Calculated properties

Mg<sub>3</sub>In<sub>6</sub>Ga<sub>2</sub> [I4/mmm]
functional: r2SCAN
interband part of Im ε(ω) at a photon energy of 3 eV: 13
interband part of Im ε(ω) at a photon energy of 5 eV: 2.1